Computed values

Task: estimate the PBEsol result for rhombohedral HgSiF6 (R-3, No. 148).
Answer: lowest Γ-point phonon frequency excluding acoustic modes (imaginary reported as negative) 101.9 cm^-1, average high-frequency dielectric constant 2.528, zero-frequency electronic refractive index (directional average) 1.590 and linear birefringence (e-ray index minus o-ray index) 0.017

Task: estimate the GFN1-xTB (tight binding) result for trigonal SnSi3Ge4 (P3m1, No. 156) (P = 1.5 GPa).
Answer: lowest Γ-point phonon frequency excluding acoustic modes (imaginary reported as negative) 33.70 cm^-1

Task: estimate the r2SCAN+D3(BJ) result for trigonal IrSF (P3m1, No. 156) (P = 6 GPa).
Answer: lowest Γ-point phonon frequency excluding acoustic modes (imaginary reported as negative) 279.8 cm^-1

Q: What does PBEsol+U give for cubic perovskite BaMoO3 (Pm-3m) (+3.6% biaxial strain in the (001) plane)?
A: The lowest Γ-point phonon frequency excluding acoustic modes (imaginary reported as negative) is 116.0 cm^-1.

Q: What does r2SCAN give for triclinic CsVOBrCl3 (P1, No. 1) (biaxially strained by +2% in the (100) plane, cell otherwise fixed)?
A: The lowest Γ-point phonon frequency excluding acoustic modes (imaginary reported as negative) is 39.23 cm^-1.

Task: estimate the EAM (force field) result for tetragonal AgNi (P4/mmm, No. 123).
Answer: lowest Γ-point phonon frequency excluding acoustic modes (imaginary reported as negative) 148.1 cm^-1

Task: estimate the HSE06 result for L12 Ni3Fe (ε_biax = -1.2% in the (001) plane).
Answer: lowest Γ-point phonon frequency excluding acoustic modes (imaginary reported as negative) 212.3 cm^-1

Task: estimate the HSE06 result for monoclinic Cs2K2Cd4AsP3 (Cm, No. 8) (P = 2 GPa).
Answer: lowest Γ-point phonon frequency excluding acoustic modes (imaginary reported as negative) 46.45 cm^-1

Task: estimate the HSE06 result for Be4ZrTi (Immm) (-1% biaxial strain in the (001) plane).
Answer: lowest Γ-point phonon frequency excluding acoustic modes (imaginary reported as negative) 106.2 cm^-1

Task: estimate the r2SCAN+rVV10 result for monoclinic ZrSeTe (C2/m, No. 12) (uniaxial strain ε = +1.6% along [100]).
Answer: lowest Γ-point phonon frequency excluding acoustic modes (imaginary reported as negative) 64.47 cm^-1

Task: estimate the HSE06 result for trigonal Cd3N2 (P-3m1, No. 164) (at the lattice parameters of Ca3N2).
Answer: lowest Γ-point phonon frequency excluding acoustic modes (imaginary reported as negative) -151.7 cm^-1

Task: estimate the r2SCAN result for tetragonal Rb2PtF4Cl2 (I4/mmm, No. 139) (at the lattice parameters of Cs2PtF4Cl2).
Answer: lowest Γ-point phonon frequency excluding acoustic modes (imaginary reported as negative) -63.97 cm^-1, average high-frequency dielectric constant 2.482, zero-frequency electronic refractive index (directional average) 1.575 and linear birefringence (e-ray index minus o-ray index) 0.177

Task: estimate the PBEsol result for orthorhombic BeCd4Se3Te2 (Imm2, No. 44).
Answer: lowest Γ-point phonon frequency excluding acoustic modes (imaginary reported as negative) 27.69 cm^-1

Task: estimate the CAM-B3LYP result for tetragonal AcAgOSe (P4/nmm, No. 129).
Answer: lowest Γ-point phonon frequency excluding acoustic modes (imaginary reported as negative) 38.91 cm^-1

Q: What does LDA give for monoclinic K2H2Se (C2/c, No. 15)?
A: The lowest Γ-point phonon frequency excluding acoustic modes (imaginary reported as negative) is -101.4 cm^-1.

Task: estimate the HSE06 result for La3AlO (Pm-3m) (+3.38% shear strain between [110] and [001]).
Answer: lowest Γ-point phonon frequency excluding acoustic modes (imaginary reported as negative) 94.74 cm^-1

Q: What does PET-OMat-S (machine-learned potential) give for tetragonal MoCuNi2 (I4/mmm, No. 139)?
A: The lowest Γ-point phonon frequency excluding acoustic modes (imaginary reported as negative) is 167.6 cm^-1.

Task: estimate the PET-MAD-S 1.6+D3(BJ) (machine-learned potential) result for orthorhombic Mg2Cd3S2Te3 (Imm2, No. 44).
Answer: lowest Γ-point phonon frequency excluding acoustic modes (imaginary reported as negative) 31.77 cm^-1

Task: estimate the r2SCAN result for trigonal ZnS (P3m1, No. 156) (ε_biax = -0.5% in the (10-10) plane).
Answer: lowest Γ-point phonon frequency excluding acoustic modes (imaginary reported as negative) 33.58 cm^-1

Q: What does PBEsol give for triclinic RbCdSbBr3Cl3 (P1, No. 1)?
A: The lowest Γ-point phonon frequency excluding acoustic modes (imaginary reported as negative) is 24.62 cm^-1, the average high-frequency dielectric constant is 3.476 and the zero-frequency electronic refractive index (directional average) is 1.864.

Task: estimate the HSE06 result for orthorhombic RhPtCuAl (Pmmm, No. 47).
Answer: lowest Γ-point phonon frequency excluding acoustic modes (imaginary reported as negative) 89.52 cm^-1

Q: What does PBEsol give for tetragonal TiPt8 (I4/mmm, No. 139)?
A: The lowest Γ-point phonon frequency excluding acoustic modes (imaginary reported as negative) is 96.09 cm^-1.

Task: estimate the PBEsol result for trigonal LaY2NC2 (P-3m1, No. 164) (ε_biax = -1% in the (0001) plane).
Answer: lowest Γ-point phonon frequency excluding acoustic modes (imaginary reported as negative) 107.5 cm^-1

Task: estimate the SevenNet-0 (machine-learned potential) result for NpAl3 (Pm-3m) (remark: not the ground state).
Answer: lowest Γ-point phonon frequency excluding acoustic modes (imaginary reported as negative) 89.40 cm^-1